Calculated properties

1. MgNiF6 [R-3m]: r²SCAN+U+rVV10 (remark: elastically unstable) theoretical density 3.04 g/cm³
2. Y3Mg3Cu2Ag [P-62m]: r²SCAN 400–700 nm absorption cross section per volume of a sphere in water in the small-particle limit 24 μm²/μm³, 700–1350 nm absorption cross section per volume of a sphere in water in the small-particle limit 5.9 μm²/μm³
3. (11-20) NaNd3GeS7 surface [P6_3], Nd termination above S: r²SCAN (remark: 4f levels left out) energy of occupied surface states above the valence band maximum 0.41 eV, unoccupied surface-state depth (Ec − Ess) 0.57 eV, direction-averaged surface stress (tensile positive) 0.0 N/m
4. V4CrS4 [I4/m]: optPBE-vdW atomic volume 14.1 Å³ per atom